When NaRb$_{2}$AsCl$_{6}$ (#225) is calculated with HSE, the cell volume is 1143 Å³, the number of atoms in the cell is 40 and the volume per atom is 28.57 Å³. We ran HSE on Be3HgZn2Te6 (Cm) and found that its unit cell volume is 636.9 Å³ and its number of formula units Z is 2. When SrMgAuSi2 (I-4m2) is calculated with r²SCAN, the cell volume V is 204.3 Å³ and the number of atoms in the cell is 10. When strontium superoxide (#15) is calculated with OFR2, the unit cell volume is 243.6 Å³ and the number of atoms in the cell is 20. We ran r²SCAN+rVV10 on PtPdRb$_{4}$As$_{2}$ (#12) and found that its cell volume V (Z = 2) is 474.7 Å³. When TiHf$_{2}$C$_{2}$ (#166) is calculated with HSE, the unit cell volume (hexagonal axes) is 208.0 Å³, the number of atoms in the cell is 15 and the volume per atom is 13.87 Å³. When Ge$_{7}$Si$_{5}$ (#156) is calculated with PET-OMAD-S (machine-learned potential), the unit cell volume is 257.7 Å³ and the number of atoms in the cell is 12. When Cd2SSe (P3m1) is calculated with PET-OMat-S (machine-learned potential), the cell volume (4 atoms) is 112.0 Å³. We ran MS1 on NiAgMo$_{6}$ (#200) and found that its unit cell volume (Z = 1) is 120.0 Å³. We ran GGA-PBE on Al2PSb (P-4m2) and found that its unit cell volume is 100.7 Å³ and its number of formula units Z is 1. When Pt$_{2}$La$_{3}$Ge$_{2}$ (#71) is calculated with GGA-PBEsol, the unit cell volume is 343.4 Å³ and the number of formula units Z is 2. When Ni$_{2}$Co$_{2}$Hf$_{4}$Si$_{5}$Ge$_{3}$ (#8) is calculated with GGA-PBEsol, the unit-cell volume is 454.7 Å³ and the number of formula units Z is 2. We ran r²SCAN on Zn$_{2}$RuSc (#225) and found that its unit-cell volume (Z = 4) is 241.9 Å³ and its volume per atom is 15.12 Å³. When Cu$_{3}$NiCo$_{3}$ (#160) is calculated with MACE-MPA-0 (machine-learned potential), the unit cell volume (hexagonal axes, 21 atoms) is 237.7 Å³. We ran r²SCAN+D3(BJ) on TaNbSnO6 (C2) and found that its unit cell volume (Z = 4) is 462.6 Å³ and its volume per atom is 12.85 Å³. We ran r²SCAN on BeMgSiO$_{4}$ (#63) and found that its volume of the conventional unit cell (28 atoms) is 251.4 Å³. When K$_{2}$VO$_{9}$Se$_{2}$ (#9) is calculated with r²SCAN, the unit-cell volume is 785.7 Å³, the number of atoms in the cell is 56 and the volume per atom is 14.03 Å³. We ran r²SCAN+D3(BJ) on tantalum disulphide (#42) and found that its volume of the conventional unit cell (12 atoms) is 235.9 Å³. When pyrite-type platinum diphosphide is calculated with PET-OMAD-S (machine-learned potential), the unit-cell volume (Z = 4) is 184.7 Å³ and the volume per atom is 15.39 Å³. We ran PET-OMAD-S+D3(BJ) (machine-learned potential) on In$_{3}$P$_{2}$As (#21) and found that its unit-cell volume (24 atoms) is 613.1 Å³ and its volume per atom is 25.55 Å³. We ran GGA-PBE on zirconium oxide (#139) and found that its unit-cell volume is 540.0 Å³ and its number of atoms in the cell is 24. We ran PET-OMAD-S (machine-learned potential) on CuAl2-type dimolybdenum boride and found that its cell volume V (12 atoms) is 143.3 Å³ and its volume per atom is 11.94 Å³. When Pb3ZnSe4 (P3m1) is calculated with WC, the unit-cell volume (8 atoms) is 265.2 Å³ and the volume per atom is 33.14 Å³. When B2 ZnAu (#221) is calculated with r²SCAN, the volume of the unit cell is 31.20 Å³ and the number of formula units Z is 1.